Calculated properties

Within r2SCAN+rVV10, γ-TiAl (P4/mmm, No. 123) is found to have a spin moment of titanium of 0.31 μ_B.